Compound, Symmetry, Method, Result
half-Heusler NiTiGe, -, GGA-PBEsol, cell volume 174.8 Å³; number of atoms in the cell 12
TiSi, "Cmmm, no. 65", PW91, cell volume (Z = 2) 59.01 Å³
ordered Si0.625Ge0.375, "Cm, no. 8", GFN1-xTB (tight binding), volume of the unit cell 365.6 Å³; number of atoms in the cell 16; volume per atom 22.85 Å³
Sn4Ni5Co3Mo4, "P-43m, no. 215", GGA-PBE, cell volume (Z = 1) 228.3 Å³
delafossite InCuO2, "R-3m, no. 166", r²SCAN, "conventional cell volume (hexagonal axes, 12 atoms) 164.1 Å³; volume per atom 13.67 Å³"
ErSiBO5, "P2_1/c, no. 14", r²SCAN, unit-cell volume (Z = 4) 329.6 Å³
Zn4Au3Rb3, "P-3m1, no. 164", r²SCAN, conventional cell volume (Z = 1) 296.3 Å³
V2Nb4Mg7, "R-3m, no. 166", GGA-PBE, "unit cell volume (hexagonal axes, Z = 3) 720.7 Å³; volume per atom 18.48 Å³"
Pb6SiO8, "P6_3mc, no. 186", r²SCAN, unit cell volume (30 atoms) 601.2 Å³; volume per atom 20.04 Å³
ordered Cs0.5Rb1.5Te, "P-4m2, no. 115", SevenNet-0 (machine-learned potential), unit-cell volume (6 atoms) 330.7 Å³; volume per atom 55.11 Å³
AuSb2, Pa-3, MACE-MPA-0 (machine-learned potential), volume of the unit cell 311.9 Å³; number of atoms in the cell 12; volume per atom 25.99 Å³
Ti2HfY, "Pmm2, no. 25", GGA-PBE, volume of the unit cell 88.66 Å³; number of formula units Z 1
Al2GaBAs4, "Pm, no. 6", optPBE-vdW, volume of the conventional unit cell 169.7 Å³; number of formula units Z 1
AuMn3Ti2, "P6_3/mmc, no. 194", HSE, cell volume (Z = 2) 163.3 Å³
Cd2CaAs2, "P-3m1, no. 164", PET-MAD-S 1.6 (machine-learned potential), unit cell volume (Z = 1) 121.1 Å³
η-Sn4Au, "Ccce, no. 68", SevenNet-l3i5 (machine-learned potential), volume of the conventional unit cell 526.7 Å³; number of formula units Z 4
NbRu4MoC6, P-6m2, GGA-PBEsol, cell volume 119.3 Å³; number of atoms in the cell 12
vacancy-ordered double perovskite Cs2TeCl6, Fm-3m, PET-OMAD-S (machine-learned potential), volume of the conventional unit cell 1138 Å³; number of formula units Z 4; volume per atom 31.60 Å³
epsilon-GaSe, -, vdW-DF3-opt2, unit-cell volume 198.0 Å³; number of atoms in the cell 8
Rb2SrO4, "Ibam, no. 72", r²SCAN, volume of the conventional unit cell (28 atoms) 599.5 Å³; volume per atom 21.41 Å³
SnSrBa, "P4/nmm, no. 129", r²SCAN, volume of the unit cell 256.4 Å³; number of atoms in the cell 6
ZrTe, P-6m2, PET-MAD-S 1.6 (machine-learned potential), unit-cell volume (2 atoms) 48.77 Å³
pyrite-type CdS2, -, LDA, unit-cell volume 240.8 Å³; number of atoms in the cell 12
ordered Ge0.5Si0.5O2, "P2, no. 3", rigid-ion Morse (force field), unit cell volume (18 atoms) 259.6 Å³
Ti6Ge, R-3m, r²SCAN, unit cell volume (hexagonal axes) 358.7 Å³; number of formula units Z 3; volume per atom 17.08 Å³
Al2SiO5, "Cmcm, no. 63", GGA-PBEsol, unit cell volume (Z = 4) 297.6 Å³
tetragonal BaTiO3, P4mm, GGA-PBEsol, unit cell volume 64.06 Å³; number of atoms in the cell 5
MgI2, "Pa-3, no. 205", r2SCAN+rVV10, unit cell volume (12 atoms) 383.6 Å³; volume per atom 31.97 Å³
GaRhLi2, "F-43m, no. 216", rev-vdW-DF2, volume of the conventional unit cell (16 atoms) 214.1 Å³
Ni2Pd2CoMn, "P2/m, no. 10", PET-OMat-S (machine-learned potential), volume of the unit cell 76.97 Å³; number of formula units Z 1; volume per atom 12.83 Å³
TaNb2TiC3, "R3m, no. 160", GGA-PBEsol, unit cell volume (hexagonal axes) 251.7 Å³; number of formula units Z 3
Rb3ScCl6, Fm-3m, r²SCAN, conventional cell volume (Z = 4) 1355 Å³